| Compound | Space group | System | Functional | Result |
|---|---|---|---|---|
| InGa3As3Sb | R3m | - | PBEsol | V/N 25.5 Å³/atom |
| gamma-Ca2GeO4 | - | - | r2SCAN | peak center of the strongest Raman line 732 1/cm; % of total integrated Raman intensity in the dominant peak 38; scattering efficiency of the strongest Raman-active phonon 72 ×10⁻⁹ per cm per sr; sum of the scattering efficiencies of all Raman lines 190 ×10⁻⁹ per cm per sr; orientationally averaged clamped-ion permittivity 3.00 |
| orthorhombic Ti4CoGa3 | Pmm2, No. 25 | - | r2SCAN + spin-orbit coupling | orbital magnetic moment of cobalt with spins along the a axis 0.035 Bohr magnetons; orbital moment μL of Co for spins parallel to the c axis 0.038 Bohr magnetons |
| TiC (100) grown on Pt3Ge (211) | - | - | r2SCAN+rVV10 | W_sep 2.93 J m-2; shortest nearest-neighbor distance across the interface 2.00 Å; contact potential difference (CPD) -0.62 eV |
| Mo4O11 | Pmc21 | - | r2SCAN+U | K 109 GPa |
| monoclinic Co2PdTa4Se12 | C2/m, No. 12 | - | HSE06 | calculated electronic band gap 0.00 eV |
| NH4BePO4 | Pna21 | electrons | r2SCAN + spin-orbit coupling | maximum S²σ/τ at room temperature 3.1 ×10¹⁰ W/(m K² s); maximum S²σ/τ at 600 K 8.4 ×10¹⁰ W/(m K² s); maximum S²σ/τ at 900 K 16 ×10¹⁰ W/(m K² s) |
| Gd | Fm-3m | - | r2SCAN | C11 45.0 GPa; C12 28.4 GPa; C44 31.3 GPa |
| Ti3SBr4Cl3 | P3 | - | r2SCAN+U+rVV10 | basal spacing of the crystal 6.04 Å; closest interlayer contact distance 3.74 Å |
| MgGa2 contact to AlGaN2 (0001) | - | - | r2SCAN | interfacial energy 0.94 J m-2 |
| orthorhombic Ni6Cu5Ga | Immm, No. 71 | - | r2SCAN | ⟨q_Bader⟩(Ni) -0.09 e; ⟨q_Bader⟩(Cu) 0.02 e; ⟨q_Bader⟩(Ga) 0.41 e |
| Sc3As2Te | P63/mmc | - | r2SCAN | ⟨q_Bader⟩(Sc) 1.63 e; ⟨q_Bader⟩(As) -1.80 e; ⟨q_Bader⟩(Te) -1.30 e |